DFT results

r2SCAN gives Ni4Si3B (Pm) a net magnetic moment of 0.00 μB/formula unit.

PBEsol gives CoAl2 (Fm-3m) a net magnetic moment of 0.00 μB/formula unit.

r2SCAN+rVV10 gives InCs2BrF4 (P4/mmm) a net magnetic moment of 0.00 μB/formula unit.

WC gives Ca2CrSbO6 (P21/c) a net magnetic moment of 3.0 μB/formula unit.

HSE06 gives lithium nitrate (R-3c) a net magnetic moment of 0.00 μB/formula unit.

PBEsol predicts that intermetallic Fe2Ni5 (R-3m) (remark: another spin order may be lower) has a net magnetic moment of 7.88 μB/formula unit.

optB86b-vdW predicts that SbI3Br2Cl6 (P-1) has a net magnetic moment of 0.00 μB/formula unit.

r2SCAN+U predicts that FeNb2O6 (P1) has a net magnetic moment of 0.00 μB/formula unit.

PBEsol gives Co2GaBiO6 (R3) (remark: not the ground state) a net magnetic moment of 3.38 μB/formula unit.

r2SCAN predicts that thallium protactinium vanadium oxide (TlPaVO5) (C2/c) has a net magnetic moment of 1.00 μB/formula unit.

r2SCAN+rVV10 gives lutetium bismuth selenide (LuBiSe3) (Fddd) a net magnetic moment of 0.00 μB/formula unit.

r2SCAN gives intermetallic Fe11Co3Pt2 (Pm-3m) a net magnetic moment of 38.54 μB/formula unit.

r2SCAN gives Ru15B24P (P3m1) a net magnetic moment of 0.00 μB/formula unit.

r2SCAN+rVV10 predicts that Sr9Sn3N2 (P-3m1) has a net magnetic moment of 0.8 μB/formula unit.

r2SCAN+rVV10 gives (NH4)2B4O7·H2O (Cc) a net magnetic moment of 0.00 μB/formula unit.

PBE predicts that cesium lead manganese telluride (Cs4PbMnTe4) (I222) has a net magnetic moment of 0.00 μB/formula unit.

PBEsol+SOC predicts that copper cobalt germanide (Cu3Co4Ge2) (P-3m1) (remark: another spin order may be lower) has a net magnetic moment of 1.82 μB/formula unit.

r2SCAN0 predicts that WY7Si8O28 (P1) (remark: the magnetic order is undecided) has a net magnetic moment of 3.00 μB/formula unit.

r2SCAN+U gives vanadium(III) oxyfluoride (P2_1/m) a net magnetic moment of 2.00 μB/formula unit.

PBE predicts that MgRu2P2 (I4/mmm) has a net magnetic moment of 0.00 μB/formula unit.

TM predicts that VMoS2TeSe (Pm) (remark: another spin order may be lower) has a net magnetic moment of 0.83 μB/formula unit.

r2SCAN gives BaH5B (P6_3mc) a net magnetic moment of 0.00 μB/formula unit.

r2SCAN gives BaB2C2 (P4/mbm) a net magnetic moment of 0.00 μB/formula unit.

r2SCAN+rVV10 predicts that bismuth magnesium sulfide (Bi4MgS7) (Cm) has a net magnetic moment of 0.00 μB/formula unit.